Computed values

| Compound | Space group | Theory | Remark | Result |
|---|---|---|---|---|
| PbHgS2 | P3m1 | r2SCAN meta-GGA | - | unit cell volume (12 atoms) 364.2 Å³ |
| half-Heusler MnCoSb | F-43m | r2SCAN meta-GGA | - | unit cell volume 199.7 Å³; number of atoms in the cell 12 |
| RbKMgH4 | I4mm, #107 | r2SCAN+D3(BJ) | - | unit cell volume (14 atoms) 224.0 Å³; volume per atom 16.00 Å³ |
| TaZrC | P31m, #157 | DFT (PBEsol) | - | unit cell volume (9 atoms) 134.3 Å³ |
| RbPrTe4 | P4/nbm, #125 | r2SCAN meta-GGA | - | unit cell volume 452.4 Å³; number of atoms in the cell 12 |
| Mn2As2O7 | C2/m | DFT (PBEsol) | not the ground state | unit cell volume (Z = 2) 274.9 Å³ |
| (COS)(CO2)7 | P1, #1 | r2SCAN+rVV10 | - | unit cell volume 352.3 Å³; number of formula units Z 1; volume per atom 14.68 Å³ |
| TiVGe2 | Pmm2, #25 | SevenNet-0 (machine-learned potential) | doubtful: it relaxed to a cell whose proportions differ from the given one's by over 8% | unit cell volume 63.33 Å³; number of atoms in the cell 4 |